According to DFT-PBE, MoNbN2 (P321) has a unit cell volume of 136.1 Å³ and a number of atoms in the cell of 12. According to SevenNet-l3i5 (machine-learned potential), ordered Sn0.5Ge0.5 (No. 216) has a cell volume of 231.4 Å³ and a number of atoms in the cell of 8. At the DFT-r2SCAN level, MoCrBe4 (No. 164) shows a volume of the unit cell (Z = 2) of 119.6 Å³. According to DFT-PBE, rock-salt HfN (Fm-3m) has a unit cell volume of 93.24 Å³ and a number of atoms in the cell of 8.